Simulation summary

Li5SbS4 [P21/m]
functional: r2SCAN meta-GGA
mass per unit volume: 2.57 g/cm3
cohesive energy per atom: 3.42 eV atom⁻¹